Calculated properties

YTaGe (I4/mmm) by MS2 → density of states within about 0.2 eV of the Fermi level 0.998 states/eV per atom
rock-salt InP, +1% biaxial strain in the (110) plane, other dimensions held by vdW-DF-C09 → density of states within about 0.2 eV of the Fermi level 0.573 states/eV per atom, mean Fermi velocity 7.267 10⁵ m/s, energy relative to the unstrained cell 2.477 meV/atom, mean in-plane stress, positive in tension 1.798 GPa
PtNiTe4 (P2/m) by LDA (VWN) → density of states within about 0.2 eV of the Fermi level 0.500 states/eV per atom
SrSc₄Ni₅(110) slab (P4/mmm), 4.5 Å film by WC → density of states within about 0.2 eV of the Fermi level 0.752 states/eV per atom
Nb₂MoNi (P4/mmm) by HISS → density of states within about 0.2 eV of the Fermi level 0.652 states/eV per atom, mean Fermi velocity 3.937 10⁵ m/s
Na₂Cd₂GeSn (P6̄m2) by PBEsol+SOC → density of states within about 0.2 eV of the Fermi level 0.322 states/eV per atom
Pt₄Pd₃Sb (I4/mmm) by HSE12s → density of states within about 0.2 eV of the Fermi level 0.745 states/eV per atom
Re2MoSe4Te2 (P3m1) by DFT (LDA) → density of states within about 0.2 eV of the Fermi level 0.555 states/eV per atom
Li₃In (I4/mmm) by DFT-HSE06 → density of states within about 0.2 eV of the Fermi level 0.348 states/eV per atom, mean Fermi velocity 9.750 10⁵ m/s, shear modulus (Hill average) 14.86 GPa, Young's modulus (Hill average) 37.30 GPa, Poisson's ratio (Hill average) 0.255, longitudinal speed of sound in a polycrystal 3.833 km/s
Ir3B2 (Imma), -0.5% uniaxial strain along [001] by DFT-PBEsol → density of states within about 0.2 eV of the Fermi level 0.356 states/eV per atom, energy relative to the unstrained cell 0.453 meV/atom, uniaxial stress, positive in tension -2.285 GPa
V₂CoNiSi₂ (P4̄m2), +1% biaxial strain in the (001) plane, other dimensions held by optB88-vdW → density of states within about 0.2 eV of the Fermi level 1.072 states/eV per atom, largest spin moment on one atom 0.340 μB
Hf3InP (Cmcm), +2.4% uniaxial strain along [010], other dimensions held by DFT-r2SCAN → density of states within about 0.2 eV of the Fermi level 0.648 states/eV per atom
CuGe (Immm) by BEEF-vdW → density of states within about 0.2 eV of the Fermi level 0.328 states/eV per atom, mean Fermi velocity 8.044 10⁵ m/s
MgSnTe2 (R-3m) by r2SCAN+rVV10 → density of states within about 0.2 eV of the Fermi level 0.017 states/eV per atom
PbSn₂ZnSe₄ (P2/m) by vdW-DF-C09 → density of states within about 0.2 eV of the Fermi level 0.069 states/eV per atom
Ti3Mo2 (R-3m), +2% biaxial strain in the (0001) plane, other dimensions held by DFT-r2SCAN → density of states within about 0.2 eV of the Fermi level 1.192 states/eV per atom, energy relative to the unstrained cell 14.78 meV/atom, mean in-plane stress, positive in tension 6.969 GPa